Compound	Symmetry	Method	Lowest ω_opt(Γ) (< 0 if imaginary) [cm⁻¹]
monoclinic MgHgTe₂	No. 12	PET-MAD-S 1.6 (machine-learned potential)	-27.99